First-principles data

According to r2SCAN meta-GGA, KLi3B4O8 (R-3) has a rms displacement at 298 K (O, c) of 0.092 Å and a rms displacement at 298 K (O, perpendicular to c) of 0.088 Å.
At the r2SCAN meta-GGA level, Ga3 Mn1 Nb2 (R-3m) shows an electrons per atom (filled shells, Ga 4p) of 2.4 and a band centre from the Fermi level (filled shells, Ga 4p) of -4.08 eV.
According to HSE06 hybrid DFT, Ag1 Co1 Zr4 (P4/mmm) has a lowest optical phonon at the zone centre (negative if imaginary) of 81.16 cm⁻¹.
According to HSE06 hybrid DFT, hydrogen iodate(100) surface (P2_12_12_1) (terminated by O over H, I and O, from the bulk band edges) has a surface ionization energy of 7.6 eV.
According to r2SCAN meta-GGA, the complex formed by a vanadium dopant on a silicon site and a chlorine dopant on a carbon site in 4H-carborundum has a binding energy (positive if they attract) (Cl_C(+3) + V_Si(0) → Cl_C–V_Si(+3)) of 1.20 eV, a binding energy (positive if they attract) (Cl_C(+2) + V_Si(0) → Cl_C–V_Si(+2)) of 2.11 eV, a binding energy (positive if they attract) (Cl_C(+2) + V_Si(-1) → Cl_C–V_Si(+1)) of 2.10 eV, a binding energy (positive if they attract) (Cl_C(+1) + V_Si(-1) → Cl_C–V_Si(0)) of 1.62 eV and a binding energy (positive if they attract) (Cl_C(0) + V_Si(-1) → Cl_C–V_Si(-1)) of 1.22 eV.
At the r2SCAN+rVV10 and r2SCAN level, ZnBeTe2 (Pmc21) shows an elastic constant (C11) of 101 GPa, an elastic constant (C12) of 37.5 GPa, an elastic constant (C13) of 25.1 GPa, an elastic constant (C22) of 104 GPa, an elastic constant (C23) of 26.4 GPa and an elastic constant (C33) of 123 GPa.
At the r2SCAN+rVV10 with HSE06 band edges level, a cesium monovacancy in Cs1 Ga1 Se3 (P2_1/c) (under the most favorable growth conditions for the defect) (remark: further charges may be stable) shows a formation energy with Fermi level in mid gap of 0.25 eV.
At the r2SCAN with HSE06 band edges level, a lithium dopant on a cadmium site in Ag3 Bi1 Cd2 O6 (C2/m) (chemical potential limit: equilibrium with host decomposition phases) (remark: further charges may be stable) shows a formation energy with Fermi level in mid gap of 1.24 eV.
According to r2SCAN meta-GGA, Al4 La3 Rh2 (C2/m) has a resistivity times mean free path along worst axis of 29.5 ×10⁻¹⁶ Ω m².
At the r2SCAN+rVV10 level, Br5 Cl1 La2 (Pm) shows a distance to the next valence band of 0.01 eV.
According to r2SCAN+U, Mg1 O4 V2 (I4_1/a) has a highest phonon frequency of 699 cm-1, a highest longitudinal phonon frequency at gamma of 699 cm-1, a mean phonon frequency of 398 cm-1, a Debye temperature of the mean phonon frequency of 764 K, a widest phonon gap of 36 cm-1 and a zero point energy of 74.1 meV/atom.
At the r2SCAN meta-GGA level, Ce2 S6 U1 (Immm) shows a distance to the next valence band of its spin of 0.02 eV.